Calculated properties

Task: estimate the revTPSS result for monoclinic TaNb2AsO10 (space group Pm).
Answer: conventional cell volume (14 atoms) 229.4 Å³ and volume per atom 16.39 Å³

Q: What does SCAN give for orthorhombic WMo (space group Cmmm)?
A: The volume of the unit cell is 62.56 Å³ and the number of atoms in the cell is 4.

Q: What does PBEsol give for trigonal Be2HgZnTe4 (space group P3m1)?
A: The volume of the unit cell is 211.0 Å³ and the number of atoms in the cell is 8.

Q: What does PBEsol give for hexagonal AuCoIn (space group P6_3/mmc)?
A: The unit cell volume (Z = 2) is 93.98 Å³.